ZnPd₄La₂Si₃ (P4̄m2); r²SCAN; bulk modulus B_0: 123 GPa
GaMg₃La₄ (P4/mmm); r²SCAN; bulk modulus B_0: 37 GPa
Sc₂CeK₂Se₆ (C2/m); r²SCAN+rVV10; bulk modulus B_0: 35 GPa
Ra2RhO5 (Pnma); r²SCAN; bulk modulus B_0: 80 GPa
SnPt (Pm3̄m); AM05; bulk modulus B_0: 142 GPa
Al₅NiZr₂ (Pbam); r²SCAN; bulk modulus B_0: 121 GPa
W₄TaZrTi₂Si₄ (Amm2), on the lattice of Hf2ZrTaW4Si4; r²SCAN; bulk modulus B_0: 186 GPa
Ir₂TaMg (I4/mmm); GGA-PBEsol; bulk modulus B_0: 241 GPa
Pb₂LiKS₃ (Cm); PET-MAD-S 1.6 (machine-learned potential); bulk modulus B_0: 9 GPa
WSBr (F4̄3m); r²SCAN+rVV10; bulk modulus B_0: 70 GPa
AuAsO3 (C2/m); r²SCAN; bulk modulus B_0: 121 GPa
NaCa3RuO6 (R-3c); r²SCAN; bulk modulus B_0: 113 GPa
ZnAg₂GeS₂Se₂ (Fmm2); SevenNet-0 (machine-learned potential); bulk modulus B_0: 49 GPa
tetragonal spinel Mn₂CoO₄; r²SCAN+U; bulk modulus B_0: 155 GPa
CdI2-type CoBr₂; r²SCAN+U+rVV10; bulk modulus B_0: 26 GPa; vs expt.: bulk modulus 24.9 GPa
Ga₂Fe₂Rh₃Co (Fmmm); MACE-MPA-0 (machine-learned potential); bulk modulus B_0: 212 GPa
Ta4Nb3Rh (P4/mmm); r²SCAN; bulk modulus B_0: 205 GPa
InRhBa (P2₁/c); r²SCAN; bulk modulus B_0: 32 GPa
Pd9PtAu2 (P4/mmm); r²SCAN; bulk modulus B_0: 184 GPa
Al₄NP₂As (Pmm2); SevenNet-l3i5 (machine-learned potential); bulk modulus B_0: 88 GPa
AgThSbO (P4/nmm); r²SCAN; bulk modulus B_0: 101 GPa
AlAgCaF₆ (P3̄1c); r²SCAN; bulk modulus B_0: 73 GPa
Pb2SiGe5 (Cm); GGA-PBEsol; bulk modulus B_0: 53 GPa
Ga₂Ir₄MnMg (P4/mmm); r²SCAN; bulk modulus B_0: 223 GPa